We ran Boltzmann transport at a constant relaxation time (r2SCAN's bands fitted to HSE06's, with spin-orbit coupling) on SnMgP2 (I-42d) (temperature: 300, bands: hse06, doping: 18) and found that its constant-τ Seebeck coefficient α (n-type, carrier concentration 10¹⁸/cm³, 300 K) is -272 uV/K, its electron conductivity effective mass at n = 10¹⁸ cm⁻³ and 300 K is 0.18 m₀, its Fermi surface complexity factor at an electron concentration of 10¹⁸ cm⁻³ and 300 K is 0.90, its (S²σ)_max for electron doping (CRTA, τ = 10 fs, T = 300 K) is 9.1 μW/(cm K²), its peak thermoelectric power factor (PF) for electrons along the most favorable axis at 300 K with a constant relaxation time of 10 fs is 10.9 μW/(cm K²) and its n-type PF_best/PF_worst at 300 K and the optimal doping for the best axis is 1.0.